Computed values

- Rh₂MoO₆ in No. 136: hybrid DFT (HSE06) calculated Eg 0.6 eV
- Sr2PdPt4Ge3 in P-4m2: hybrid DFT (HSE06) calculated Eg 0.0 eV
- CH₄N₂Se in No. 26, at 1 GPa: DD-r²SCANH calculated Eg 5.3 eV
- Ga2AlPSb2 in Imm2: evGW@r²SCAN calculated Eg 1.2 eV
- AuCuSi in F-43m, (110) surface, 4.0 Å film: hybrid DFT (HSE06) calculated Eg 0.0 eV
- Mg₆Al₂N in No. 225: WC calculated Eg 0.0 eV
- LiPtGa in No. 194: hybrid DFT (HSE06) calculated Eg 0.0 eV
- ordered Y₂In₀.₅Ga₀.₅N in No. 187: DFT (r2SCAN) calculated Eg 0.0 eV